{"formula": "CHfN3Ta3", "sg": "Amm2, No. 38", "xc": "SevenNet-l3i5 (machine-learned potential)", "frequency of the lowest Γ-point optical mode (negative values denote imaginary frequencies) [cm⁻¹]": 86.15}
{"formula": "Ag2CaMg2", "sg": "I4/mmm, No. 139", "xc": "DFT (r2SCAN)", "volume-normalized absorption cross section of a small nanosphere in water (400–700 nm) [μm²/μm³]": 25, "volume-normalized absorption cross section of a small nanosphere in water (700–1350 nm) [μm²/μm³]": 2.0}
{"formula": "H5K3Zn", "sg": "I4/mcm, No. 140", "xc": "DFT (r2SCAN)", "ω_max [cm⁻¹]": 1587, "phonon band centre [cm⁻¹]": 507, "ΘD from the first moment of the phonon DOS [K]": 973, "largest frequency gap in the phonon band structure [cm⁻¹]": 708, "zero-point energy [meV/atom]": 94.4, "specific heat cv at 298 K [kJ/(kg K)]": 0.792}
{"formula": "β-PtO2", "sg": "Pnnm", "case": "neutral H interstitial, 24-atom cell, O-rich", "xc": "DFT (r2SCAN)", "formation energy [eV]": -0.13}